| crystal | space group | functional | plasma frequency [eV] | rms Fermi velocity [×10⁵ m/s] | resistivity times mean free path [×10⁻¹⁶ Ω m²] | lowest plasma frequency [eV] | highest plasma frequency [eV] | resistivity times mean free path along best axis [×10⁻¹⁶ Ω m²] |
|---|---|---|---|---|---|---|---|---|
| YCuIn | P63/mmc | DFT (r2SCAN) | 4.68 | 6.07 | 14.3 | 4.06 | 5.72 | 9.41 |
| Ba₈Pd₂As | P-1, No. 2 | r2SCAN+rVV10 | 0.99 | 1.68 | 94.5 | 0.79 | 1.14 | 74.2 |
| MgCo₄Ga₅ | P4/mmm, No. 123 | DFT (r2SCAN) | 4.01 | 4.56 | 15.2 | 1.82 | 4.74 | 10.8 |
| Mn₁₂P₅ | I4/m, No. 87 | DFT (r2SCAN) | 2.08 | 2.28 | 27.5 | 2.05 | 2.15 | 24.9 |
| NiCrCl₆ | P-31m, No. 162 | r2SCAN+U+rVV10 | 1.43 | 1.81 | 46.2 | 1.19 | 1.81 | 32.0 |
| WFeNi₁₄ | P4/mmm, No. 123 | DFT (r2SCAN) | 3.03 | 1.82 | 13.6 | 2.42 | 3.29 | 12.4 |
| ordered Hg₀.₂Cd₀.₈O | C2/m, No. 12 | DFT (r2SCAN) | 0.91 | 2.84 | 269 | 0.90 | 0.94 | 234 |
| Sc₅Zr | Amm2, No. 38 | DFT (r2SCAN) | 2.06 | 1.90 | 23.1 | 1.38 | 2.42 | 16.7 |
| Sr₂PdPt₃Bi₄ | P-4m2, No. 115 | r2SCAN+rVV10 | 3.76 | 5.13 | 20.5 | 2.42 | 4.27 | 16.0 |
| Y2Pd2Bi | P4/mbm | DFT (r2SCAN) | 4.45 | 5.36 | 14.9 | 3.33 | 6.10 | 9.08 |
| Ca₂SnSbN | P4/mmm, No. 123 | DFT (r2SCAN) | 3.83 | 7.65 | 26.5 | 3.68 | 4.10 | 25.8 |
| Sr₂CuH₆ | I4/mmm, No. 139 | DFT (r2SCAN) | 3.60 | 6.74 | 27.1 | 1.86 | 4.21 | 20.7 |
| Hf2NiSi2 | P4/mbm | DFT (r2SCAN) | 2.82 | 3.61 | 25.1 | 2.78 | 2.88 | 24.0 |
| NiPdGe | P4/nmm, No. 129 | DFT (r2SCAN) | 3.43 | 6.24 | 27.2 | 3.31 | 3.49 | 25.8 |
| Ca₃Pt₂In₂ | Pbcm, No. 57 | DFT (r2SCAN) | 2.30 | 3.82 | 39.1 | 1.58 | 3.07 | 24.1 |
| Ba2Zn15In2 | R-3m | DFT (r2SCAN) | 3.52 | 6.59 | 28.7 | 3.44 | 3.66 | 27.1 |